Calculated properties

r²SCAN predicts that Ca4Ga2N (space group No. 141) has a unit cell volume (Z = 4) of 642.4 Å³.